Computed values

According to r2SCAN+rVV10, C9H17NO4 (No. 4) has a shear modulus of 8.3 GPa, a Young's modulus of 20.8 GPa, a Poisson ratio of 0.25, a density of 1.42 g/cm³, a hydrostatic bulk modulus of 13.7 GPa and a universal anisotropy index of 1.5.

According to r²SCAN, Y2Pd4CuGa3 (P-4m2) has a shear modulus of 25.0 GPa, a Young's modulus of 70.2 GPa, a Poisson ratio of 0.40, a density of 8.12 g/cm³, a hydrostatic bulk modulus of 120 GPa and a universal anisotropy index of 1.8.

According to r²SCAN, K3Na(SO4)2 (P-3m1) has a shear modulus of 23.5 GPa, a Young's modulus of 58.4 GPa, a Poisson ratio of 0.24, a density of 2.73 g/cm³, a hydrostatic bulk modulus of 38.2 GPa and a universal anisotropy index of 0.28. Experiment gives it a density of 2.7 g/cm³ (glaserite (aphthitalite)).

According to r²SCAN, Ti2Te (C2/m) has a shear modulus of 44.1 GPa, a Young's modulus of 109 GPa, a Poisson ratio of 0.24, a density of 5.97 g/cm³, a hydrostatic bulk modulus of 69.5 GPa and a universal anisotropy index of 0.61.

According to r²SCAN, Nb6WBi (No. 200) has a shear modulus of 78.5 GPa and a Young's modulus of 206 GPa.

At the r2SCAN+rVV10 level, Ag2MgSiSe4 (No. 31) shows a shear modulus of 14 GPa and a Young's modulus of 37 GPa.

At the r2SCAN+rVV10 level, La6As5 (No. 12) shows a shear modulus of 34.5 GPa, a Young's modulus of 86.3 GPa, a Poisson ratio of 0.25, a density of 5.79 g/cm³, a hydrostatic bulk modulus of 57.7 GPa and a universal anisotropy index of 1.0.

At the r²SCAN level, SrSi (Pnma) shows a shear modulus of 36.2 GPa, a Young's modulus of 86.6 GPa, a Poisson ratio of 0.20, a density of 3.48 g/cm³, a hydrostatic bulk modulus of 47.4 GPa and a universal anisotropy index of 0.12. In experiments on SrSi (CrB type (CaSi isotype), Cmcm), the density is 3.47 g/cm³ (single crystal, X-ray density).

At the r2SCAN+rVV10 level, TiTa2S6 (No. 12) shows a shear modulus of 26.2 GPa, a Young's modulus of 66.1 GPa, a Poisson ratio of 0.26, a density of 5.59 g/cm³, a hydrostatic bulk modulus of 36.1 GPa and a universal anisotropy index of 9.4.

According to PBEsol, Sr2MgRuSi2 (No. 129) has a shear modulus of 37 GPa and a Young's modulus of 91 GPa.

According to r²SCAN, Cr6Co3NiSi2C2 (No. 166) has a shear modulus of 144 GPa and a Young's modulus of 357 GPa.

According to r2SCAN+rVV10, ordered Ga0.5Al0.5P (No. 115) has a shear modulus of 54 GPa and a Young's modulus of 135 GPa.